Computed values

HSE run on SrUP2S8 [P42/mbc] finished: calculated energy band gap = 2.56 eV
HSE06+D3 run on C10H12N4O5S [P1] finished: calculated energy band gap = 4.22 eV
HSE run on NaCdZn2F8 [I-4] finished: calculated energy band gap = 0.12 eV
GW (G₀W₀@PBE) run on RbNaS [P4/nmm] finished: calculated energy band gap = 4.09 eV
r²SCAN+D3(BJ) run on ZnInAsSe [R3m], biaxial ε∥ = +0.5%, (0001) plane finished: calculated energy band gap = 0.59 eV
HSE12 run on LiFeO3 [R-3] finished: calculated energy band gap = 2.81 eV
r²SCAN+rVV10 run on NaPbScCl6 [P-31c] finished: calculated energy band gap = 3.98 eV
r²SCAN run on BeCd2Te3 [Cmc21], lattice parameters set to BeHg2Te3 values finished: calculated energy band gap = 1.89 eV
r²SCAN run on Fe4NiPt4 [I4/mmm] finished: calculated energy band gap = 0.00 eV
r²SCAN run on MnAu6Ga2 [C2/c] finished: calculated energy band gap = 0.00 eV
PBEsol+D3(BJ) run on Na2O (sodium oxide) [P42/mnm] finished: calculated energy band gap = 1.06 eV
WC run on Ge5C [P3m1] finished: calculated energy band gap = 0.00 eV
HSE run on Ca2AlO3F [P4/nmm] finished: calculated energy band gap = 5.43 eV
r²SCAN+rVV10 run on HgSbI [C2/m] finished: calculated energy band gap = 0.97 eV
HSE run on Pb2In2S5 [C2/m] finished: calculated energy band gap = 1.61 eV
HSE run on Pa2N3H [C2/m] finished: calculated energy band gap = 2.43 eV